Simulation summary

Within HSE06, InRuSc2 [P4/mmm, #123] (P = 1.5 GPa) is found to have a softest optical mode frequency at q = 0 (negative if unstable) of 115.1 cm⁻¹. Within r²SCAN, GaCd2LiS4 [I-42m, #121] (+3% equibiaxial strain in (001), other strain components zero) is found to have a softest optical mode frequency at q = 0 (negative if unstable) of 66.35 cm⁻¹. TiTa2Si2 [P4/mbm] was studied in PBEsol, where its softest optical mode frequency at q = 0 (negative if unstable) equals 99.40 cm⁻¹, its phonon resistivity ρph perpendicular to c at T = 300 K equals 28.56 uOhm cm, its phonon-limited resistivity along the c axis at 300 K equals 21.20 uOhm cm, its electron-phonon coupling parameter equals 0.160 and its 300 K electron mean free path equals 12.54 nm. Within PET-OMAD-S (machine-learned potential), MoZn2Al [P4/mmm] is found to have a softest optical mode frequency at q = 0 (negative if unstable) of 170.7 cm⁻¹. Within PBEsol, orthorhombic AlAgO2 (applied [001]–[010] shear of +2.4%) is found to have a softest optical mode frequency at q = 0 (negative if unstable) of 46.16 cm⁻¹. Within r²SCAN, ordered Cs0.5Rb0.5BrF [I4mm, #107] (P = 4 GPa) is found to have a softest optical mode frequency at q = 0 (negative if unstable) of 27.53 cm⁻¹, an average ε∞ of 2.949, a directionally averaged long-wavelength refractive index of 1.717 and a ne − no of 0.410. NbLuO4 [Cmcm, #63] was studied in PBEsol, where its softest optical mode frequency at q = 0 (negative if unstable) equals 82.56 cm⁻¹, its average ε∞ equals 3.816 and its directionally averaged long-wavelength refractive index equals 1.953. SnPb4S3Se2 [I4mm, #107] was studied in LDA, where its softest optical mode frequency at q = 0 (negative if unstable) equals 25.64 cm⁻¹.